ScAl4P5 [I-4]
functional: r2SCAN+SOC
volume of the unit cell: 432.2 Å³
number of atoms in the cell: 20

SnGe2C4Si [I-4]
functional: PET-OMAD-S (machine-learned potential)
volume of the unit cell (16 atoms): 198.0 Å³

CdI2-type PtO2
functional: LDA
volume of the unit cell (3 atoms): 33.25 Å³

Si7C6Ge [Imm2]
functional: PET-OMat-S (machine-learned potential)
volume of the unit cell: 324.4 Å³
number of formula units Z: 2

Sr3CaTi4O12 [C2]
functional: r²SCAN
volume of the unit cell: 470.0 Å³
number of formula units Z: 2

wurtz-stannite AgCd2GaS4
functional: PET-OMAD-S (machine-learned potential)
volume of the unit cell (16 atoms): 365.3 Å³

V7Fe6B8 [P6/m]
functional: r²SCAN
volume of the unit cell (21 atoms): 194.5 Å³

WAs2 [C2/m]
functional: r²SCAN
volume of the unit cell: 204.4 Å³
number of formula units Z: 4
volume per atom: 17.04 Å³

Li4MgCd3 [P-4m2]
functional: r²SCAN
volume of the unit cell: 151.1 Å³
number of atoms in the cell: 8

NiPtAl2 [Fm-3m]
functional: HSE12s
volume of the unit cell (Z = 4): 209.3 Å³
volume per atom: 13.08 Å³

anatase TiO2 [I41/amd]
functional: SCAN
volume of the unit cell (12 atoms): 136.9 Å³

Mn2FePtNi2 [P3m1]
functional: PET-OMat-S (machine-learned potential)
volume of the unit cell (Z = 1): 76.42 Å³

BaLa2CdO5 [I4/mcm]
functional: r²SCAN
volume of the unit cell: 590.8 Å³
number of atoms in the cell: 36

Zn2SSe [P-4m2]
functional: PET-MAD-S 1.6 (machine-learned potential)
volume of the unit cell: 84.52 Å³
number of atoms in the cell: 4

K2W2O7 [P21/c]
functional: r²SCAN
volume of the unit cell (22 atoms): 320.5 Å³
volume per atom: 14.57 Å³

Zr2Cu2GeSiSb2 [P-4m2]
functional: GGA-PBEsol
volume of the unit cell: 143.4 Å³
number of atoms in the cell: 8

Sc3GaAlN5 [I4mm]
functional: HSE
volume of the unit cell: 208.6 Å³
number of atoms in the cell: 20

Co4RuSi5 [P4/m]
functional: HSE
volume of the unit cell (Z = 1): 106.7 Å³

MgGaAlSe2STe [P1]
functional: rev-vdW-DF2
volume of the unit cell (Z = 1): 183.5 Å³

HgMg4S5 [I-4m2]
functional: PET-MAD-S 1.6+D3(BJ) (machine-learned potential)
volume of the unit cell: 459.9 Å³
number of formula units Z: 2

Ti2Ni3 [C2/m]
functional: r2SCAN-L
volume of the unit cell: 127.0 Å³
number of atoms in the cell: 10

TiMoPt4Ag2 [P-4m2]
functional: HSE
volume of the unit cell: 126.4 Å³
number of atoms in the cell: 8
volume per atom: 15.80 Å³

TiTaC [P3m1]
functional: GGA-PBE
volume of the unit cell: 40.46 Å³
number of formula units Z: 1
volume per atom: 13.49 Å³

VRe [Imma]
functional: r²SCAN
volume of the unit cell (8 atoms): 110.6 Å³
volume per atom: 13.83 Å³

TaSb [P213]
functional: mBEEF
volume of the unit cell (Z = 4): 153.2 Å³

NiCu4Al2 [Cm]
functional: GGA-PBEsol
volume of the unit cell: 167.2 Å³
number of atoms in the cell: 14

TiVGe2Si2 [F222]
functional: GGA-PBE
volume of the unit cell (24 atoms): 347.7 Å³

CoNiHg2 [P4/mmm]
functional: HSE
volume of the unit cell: 64.12 Å³
number of atoms in the cell: 4

RuRhP [F-43m]
functional: SevenNet-l3i5 (machine-learned potential)
volume of the unit cell (Z = 4): 175.4 Å³

Fe5Co4Pd [P4/mmm]
functional: CHGNet 0.3.0 (machine-learned potential)
volume of the unit cell: 117.9 Å³
number of formula units Z: 1
volume per atom: 11.79 Å³

CuVS2 [P-3m1]
functional: GGA-PBE
remark: not the ground state
volume of the unit cell: 60.77 Å³
number of formula units Z: 1
volume per atom: 15.19 Å³

TaNi3 [Pm-3m]
functional: HSE
volume of the unit cell: 48.29 Å³
number of formula units Z: 1